formula	symmetry	functional	remark	result
GaSiWO$_x$ glass (Ga:Si:W = 52:28:20)	-	r²SCAN+rVV10	a learned potential made the glass; the cells have voids	vibrational entropy at 300 K 2.27 k_B per atom; zero-point energy 81.9 meV/atom
Al1 Ge1 Mn4	Pmc2$_1$	DFT (r2SCAN)	-	energy above hull 39 meV/atom; cohesive energy 3.57 eV/atom; states at Fermi level 0.68 per eV per atom; unenhanced Sommerfeld coefficient 9.66 mJ/(mol K²); density 6.24 g/cm³
As1 Hf4 Ni2 P1	Pm	DFT (r2SCAN)	-	energy above hull 3 meV/atom; cohesive energy 6.07 eV/atom; states at Fermi level 0.52 per eV per atom; unenhanced Sommerfeld coefficient 9.84 mJ/(mol K²); density 11.75 g/cm³; formation energy with spin-orbit coupling -0.948 eV/atom
lanthanum monoxide (LaO)	Fm-3m	PET-MAD, harmonic, on a structure that the potential relaxed and DFT didn't	-	ratio of the lowest phonon gap's upper edge to its lower (1 if there is no gap) by a learned potential 1.53; zero-point energy by a learned potential 38.3 meV per atom; vibrational entropy at 298 K by a learned potential 58.4 J/(mol K)
Tm2AlTe	Cmcm	r²SCAN, harmonic, at constant volume	-	harmonic heat capacity at 298 K by r2SCAN 95.2 J/(mol K)
C1 N3 Nb1 W3	P-6m2	PBEsol+DMFT	-	electronic heat capacity coefficient γ 6.648 mJ/(mol K²)
Ca4 In1 Zn1	C2/c	DFT (r2SCAN)	-	energy above hull 60 meV/atom; cohesive energy 2.32 eV/atom; states at Fermi level 0.53 per eV per atom; unenhanced Sommerfeld coefficient 7.56 mJ/(mol K²); density 2.97 g/cm³
Ga1 In1 S2	I4/mcm	DFT (PBEsol)	-	lowest optical phonon at the zone centre (negative if imaginary) 38.80 cm⁻¹; mean linear thermal expansion coefficient at 300 K 20.14 10⁻⁶/K; thermal expansion coefficient across the c axis at 300 K 25.87 10⁻⁶/K; thermal expansion coefficient along the c axis at 300 K 8.692 10⁻⁶/K; mean Grüneisen parameter at 300 K 1.359; heat capacity at constant pressure at 300 K 94.36 J/(mol K)